Calculated properties

Ba2CoGa in R3m, on the lattice of Ba2PtGa
functional: PBEsol+DMFT
γ: 10.328 mJ/(mol K²)

CuAgPdS4 in Imma, #74, under 6 GPa
functional: PBEsol+DMFT
γ: 5.957 mJ/(mol K²)